Bi₃Te₂Tl (P3̄m1) by r2SCAN+rVV10 -> magnetic moment 0.0 μ_B/atom
Bi₂CsF₇ (Cmmm), -0.75% uniaxial strain along [001] by DD-RSH-CAM -> calculated bandgap energy 7.2 eV
CsHIRb₃Te (Imm2) by PBEsol+D3(BJ) -> E_f -1.0 eV per atom
Ag₃Mg₄Pd₂ (P3̄m1) by DFT-r2SCAN -> average QTAIM atomic volume of Mg 6.0 Å³, average QTAIM atomic volume of Pd 27.5 Å³, average QTAIM atomic volume of Ag 24.5 Å³